Calculated properties

compound; space group; system; measured; functional; remark; result
Ta4Cr2Al3C3; C2/c; -; -; r²SCAN; -; "electrons per atom (filled shells, Ta 5d) 3.9; band centre from the Fermi level (filled shells, Ta 5d) -3.53 eV; electrons per atom (filled shells, Cr 3d) 5.0; band centre from the Fermi level (filled shells, Cr 3d) -2.39 eV; electrons per atom (filled shells, Al 3p) 2.2; band centre from the Fermi level (filled shells, Al 3p) -3.49 eV"
Er2Mn2O7; Fd-3m; -; -; r2SCAN+U; -; "shear modulus 126 GPa; Young's modulus 316 GPa; Poisson ratio 0.25; density 7.74 g/cm³; hydrostatic bulk modulus 215 GPa; universal anisotropy index 0.00"
CdZn₂Se₃; #9; free holes; -; r2SCAN with spin–orbit coupling; -; "highest power factor over relaxation time (300 K) 6.9 ×10¹⁰ W/(m K² s); highest power factor over relaxation time (600 K) 25 ×10¹⁰ W/(m K² s); highest power factor over relaxation time (900 K) 46 ×10¹⁰ W/(m K² s)"
rhombohedral LaAlO3; R-3c; Mg on La's site, in the growth that favours it most; -; r2SCAN with HSE06 band edges; -; "formation energy with Fermi level at valence band top (charge +1) 2.74 eV; formation energy with Fermi level at valence band top (charge 0) 3.12 eV; formation energy with Fermi level at valence band top (charge -1) 3.91 eV"
a-SiO₂; -; Cr_Si, site-to-site average; -; r²SCAN; "the same calculation in HSE06 failed its lab check; a learned potential made the glass"; "transition level above valence band (+2/+1) -0.68 eV; transition level above valence band (+1/0) 1.12 eV; transition level above valence band (0/-1) 3.82 eV; transition level above valence band (-1/-2) 6.44 eV"
MgSb2H2F14; Pnma; -; -; HSE06; -; computed band gap 7.30 eV
MgZn₂O₃; #156; -; -; r²SCAN; -; "shear modulus 44 GPa; Young's modulus 120 GPa"
RbKPdCl₄; #47; -; -; r2SCAN+rVV10; -; "hole mass (along a) 1.4 m_e; hole mass (along b) 18 m_e"
Zr₆PdGa; #200; -; -; r²SCAN; -; "interband ε2 (0.5 eV) 75; interband ε2 (0.75 eV) 64; interband ε2 (1 eV) 53; interband ε2 (1.25 eV) 46; interband ε2 (1.5 eV) 43; interband ε2 (2 eV) 24"
Y2AsTe; R-3m; -; -; r2SCAN+rVV10; -; "spin polarisation of the current, negative for the minority spin 0.00 %; root-mean-square Fermi velocity 6.53 10⁵ m/s; lowest plasma frequency of any direction 3.13 eV; resistivity times mean free path 20.6 10⁻¹⁶ Ω m²; resistivity times mean free path, along the best axis 17.4 10⁻¹⁶ Ω m²; resistivity times mean free path, along the worst axis 32.8 10⁻¹⁶ Ω m²"
LiLa₄AgO₈; #65; -; -; r²SCAN; -; "electron mass (along a) 0.81 m_e; electron mass (along c) 0.82 m_e"
RhPdAs; F-43m; -; -; r²SCAN; -; "wavelength (dip in reflectance) 420 nm; reflectance (dip in reflectance) 37 %"
iridium oxide; #136; -; density 11.7 g/cm³, a = 4.49, c = 3.14 Å (rutile); r²SCAN; -; "density 11.54 g/cm³; mean distance to the nearest neighbour 1.967 Å; lattice constant a 4.507 Å; lattice constant c 3.178 Å; mean distance from the Ir site to its 6 nearest neighbours 1.991 Å"
Ba₄HfAs₄; #137; -; -; r2SCAN+rVV10; -; "rms displacement along one axis at 298 K (Ba) 0.123 Å; rms displacement along one axis at 298 K (Hf) 0.095 Å; rms displacement along one axis at 298 K (As) 0.120 Å"
Li₂BaSiS₄(101) surface; #121; -; -; r²SCAN; -; surface energy 0.59 J/m2
SrBeTh₂N₄; #63; -; -; r2SCAN shifted to the HSE06 gap; -; "computed onset above band gap 0.74 eV; onset of direct absorption at 10 per μm 3.30 eV; direct absorption at 589 nm 0.00 per μm; efficiency of an ideal solar cell 0.5 μm thick by direct absorption 6.0 %"
BaGaGeH; P3m1; at 300 K; -; r²SCAN; -; "frequency below which heat is carried (50%) 62 cm-1; frequency below which heat is carried (90%) 119 cm-1"
Ti2Ni2GaSb; I-42d; at 300 K; -; r²SCAN; -; "median free path (heat carriers) 74 nm; median speed (heat carriers) 3.2 km/s; median lifetime (heat carriers) 20 ps"
Na₂Cu₅Si₄O₁₄; #2; -; -; r²SCAN; -; "energy above hull 29 meV/atom; cohesive energy 5.19 eV/atom; density 3.88 g/cm³"
a-Ge-As-Se (31 at.% As and 31 at.% Se, balance Ge); -; -; -; r2SCAN+rVV10; "a learned potential made the glass; its conductivities tend to be high"; "Cahill-Pohl minimum thermal conductivity at 300 K 0.40 W/(m K); Cahill-Pohl minimum thermal conductivity at high temperature 0.41 W/(m K); longitudinal speed of sound 3.04 km/s; transverse speed of sound 1.71 km/s"
Sc₂ZnGa₃; #69; -; -; r²SCAN; -; "plasma frequency 4.36 eV; rms Fermi velocity 5.45 ×10⁵ m/s; resistivity times mean free path 15.0 ×10⁻¹⁶ Ω m²; lowest plasma frequency 4.26 eV; highest plasma frequency 4.45 eV; resistivity times mean free path along best axis 14.7 ×10⁻¹⁶ Ω m²"
RbHg₂F₅; #63; -; -; r²SCAN; -; "electron mass (along c) 0.49 m_e; electron mass (along b) 0.52 m_e; electron mass (along a) 0.59 m_e"
AgZnInTe₃; #8; V_Zn, growth conditions most conducive to defect formation; -; r2SCAN+rVV10 with HSE06 band edges; further charges may be stable; formation energy with Fermi level in mid gap 0.34 eV
Sr2LaTaO6; P21/c; -; -; r2SCAN shifted to the HSE06 gap; -; "refractive index at 589 nm (nearly perpendicular to the ab plane) 2.00; refractive index at 589 nm (at 3° from a) 2.01; refractive index at 589 nm (along b) 2.01"
interface between Pt(001) and VSi-terminated V₃Si(001); -; -; -; r2SCAN+rVV10; this method failed its lab check; "work of separation 5.21 J/m²; work of adhesion (at most twice the metal's surface energy) 5.00 J/m²; contact angle 0 degrees"
Rb₂InBiBr₄Cl₂; #1; -; -; rVV10; -; computed band gap 1.71 eV
CaSn2Se3; Immm; -; -; HSE06; -; lowest optical phonon at the zone centre (negative if imaginary) -41.99 cm⁻¹
Sr₂AlSiP; #11; -; -; r2SCAN+rVV10; -; "nearest neighbours (Al–P) 2.28 Å; nearest neighbours (Al–Si) 2.49 Å; nearest neighbours (Sr–P) 2.94 Å"
Mg₂InWO₆; #1; -; -; r2SCAN+U; -; site moments (W) 0.41 μB
CaZn₂Si₂; #129; -; -; r²SCAN; -; "colour CIELAB (L*) 75; colour CIELAB (a*) 1; colour CIELAB (b*) -8; colour CIELAB (C*) 8"
La₂PtBi₂; #194; -; -; SevenNet-l3i5 (machine-learned potential); -; "shear modulus (Hill average) 16.61 GPa; Young's modulus (Hill average) 45.98 GPa; elastic constant C11 102.9 GPa; elastic constant C12 82.64 GPa; elastic constant C13 50.14 GPa; elastic constant C33 65.44 GPa"
PtCuAu₆; #123; -; -; r²SCAN; -; "unscreened plasma energy of free electrons 6.72 eV; least unscreened plasma energy over polarisations 6.62 eV; lowest plasmon 23.31 eV; plasmonic quality −ε1/ε2 at 633 nm 0.75; sunlight absorbed by an opaque piece 28 %; daylight through a 10 nm film 35 %"